r2SCAN+D4 run on vanadium(V) bromide (Pmmn) finished: unit-cell volume = 397.1 Å³, number of formula units Z = 2
r2SCAN+rVV10 run on CdSnAs2 (P-4m2) finished: unit-cell volume (4 atoms) = 111.7 Å³
r2SCAN meta-GGA run on HfPt5Be (P4/mmm) finished: unit-cell volume = 105.4 Å³, number of formula units Z = 1
DFT-LDA run on w-boron nitride (P6_3mc) finished: unit-cell volume = 23.12 Å³, number of atoms in the cell = 4, volume per atom = 5.780 Å³
DFT (PBEsol) run on F6GePt (R-3m) (remark: doubtful) finished: unit-cell volume (hexagonal axes, 24 atoms) = 397.1 Å³
r2SCAN meta-GGA run on red lead (Pbam) finished: unit-cell volume (14 atoms) = 238.4 Å³, volume per atom = 17.03 Å³
DFT-LDA run on RuAl5 (P-62m) finished: unit-cell volume (Z = 1) = 86.17 Å³
vdW-DF-C09 run on BiS4SbSc2 (C2) finished: unit-cell volume (16 atoms) = 381.5 Å³, volume per atom = 23.85 Å³
PET-OMat-S (machine-learned potential) run on Cd2CoMn (P4/mmm) finished: unit-cell volume (Z = 1) = 65.93 Å³, volume per atom = 16.48 Å³
r2SCAN meta-GGA run on BaMgN4SrW (P2_1/m) finished: unit-cell volume (16 atoms) = 259.4 Å³
r2SCAN+rVV10 run on 1T-nickel ditelluride (P-3m1) finished: unit-cell volume (3 atoms) = 67.86 Å³, volume per atom = 22.62 Å³
DFT-LDA run on AsGaInN (P3m1) finished: unit-cell volume = 72.32 Å³, number of atoms in the cell = 4
r2SCAN meta-GGA run on Nb12Pd3Ta (Pmmm) finished: unit-cell volume = 281.6 Å³, number of formula units Z = 1, volume per atom = 17.60 Å³
r2SCAN+rVV10 run on Hg6Mg7ReTe14 (R3) finished: unit-cell volume (hexagonal axes) = 2841 Å³, number of formula units Z = 3
MACE-MPA-0 (machine-learned potential) run on La (P63/m) finished: unit-cell volume (2 atoms) = 74.68 Å³, volume per atom = 37.34 Å³
HSE06 hybrid DFT run on CsF2 (I4/mmm) finished: unit-cell volume = 131.5 Å³, number of atoms in the cell = 6
MACE-MPA-0 (machine-learned potential) run on Pb5SSe2Te2 (R3m) finished: unit-cell volume (hexagonal axes, 30 atoms) = 948.8 Å³
r2SCAN+D3(BJ) run on Pt2S6SeTa2Te (Cm) finished: unit-cell volume = 488.4 Å³, number of formula units Z = 2, volume per atom = 20.35 Å³
HSE06 hybrid DFT run on Ba4C2CuNaO10 (I-42m) finished: unit-cell volume = 526.3 Å³, number of formula units Z = 2
r2SCAN meta-GGA run on Ge2MoNbSi2 (F222) finished: unit-cell volume = 358.2 Å³, number of formula units Z = 4
WC run on Sr4SeS3 (Pm-3m) finished: unit-cell volume = 220.1 Å³, number of formula units Z = 1
HSE06+D3(BJ) run on Ag2Cl6Ti (R-3) finished: unit-cell volume (hexagonal axes) = 598.4 Å³, number of atoms in the cell = 27
SevenNet-l3i5 (machine-learned potential) run on MgO8Sc4Zn (F-43m) finished: unit-cell volume = 684.5 Å³, number of atoms in the cell = 56
HSE06 hybrid DFT run on C8NbSi2Ti4W (Pm) finished: unit-cell volume = 197.3 Å³, number of atoms in the cell = 16
r2SCAN meta-GGA run on Ru2VGa (I4/mmm) finished: unit-cell volume = 213.3 Å³, number of atoms in the cell = 16, volume per atom = 13.33 Å³
r2SCAN+rVV10 run on Be4MnNi3 (P4/mmm) finished: unit-cell volume = 72.32 Å³, number of atoms in the cell = 8, volume per atom = 9.040 Å³
DFT (PBEsol) run on L12 Ni3Pt (Pm-3m) finished: unit-cell volume = 46.63 Å³, number of atoms in the cell = 4
vdW-DF run on CdF2H4O2 (C2/m) finished: unit-cell volume = 190.2 Å³, number of atoms in the cell = 18
BEEF-vdW run on MoTa5 (Cmmm) finished: unit-cell volume = 214.7 Å³, number of atoms in the cell = 12
r2SCAN+rVV10 run on PbCdI2Br2 (C2/m) finished: unit-cell volume (Z = 2) = 428.4 Å³
r2SCAN+rVV10 run on BiLa5Sb4 (R-3m) finished: unit-cell volume (hexagonal axes) = 1054 Å³, number of formula units Z = 3
r2SCAN meta-GGA run on PtCuPO2 (Cmc21) finished: unit-cell volume (Z = 4) = 266.9 Å³, volume per atom = 13.34 Å³